| Formula | Symmetry | Functional | Result |
|---|---|---|---|
| Ba2CaPd2 | #71 | DFT-r2SCAN | volume of the unit cell (Z = 2) 326.8 Å³ |
| RbPdF5 | Imma | DFT-r2SCAN | volume of the unit cell 483.6 Å³; number of formula units Z 4 |
| hcp Gd | P63/mmc | vdW-DF-cx | volume of the unit cell (2 atoms) 61.80 Å³ |
| Bi2K3NpTe6 | #12 | r2SCAN+rVV10 | volume of the unit cell (Z = 2) 877.7 Å³ |
| La2SbSe | #74 | DFT-PBEsol | volume of the unit cell (32 atoms) 976.0 Å³ |
| La3Cu3Sb4 | I-43d | DFT-HSE06 | volume of the unit cell (40 atoms) 963.6 Å³ |
| HfSi4Ta2Ti | #160 | MACE-MPA-0 (machine-learned potential) | volume of the unit cell (hexagonal axes) 407.6 Å³; number of atoms in the cell 24; volume per atom 16.98 Å³ |
| Mo3S8W | #6 | PBE+D3(BJ) | volume of the unit cell 210.6 Å³; number of formula units Z 1 |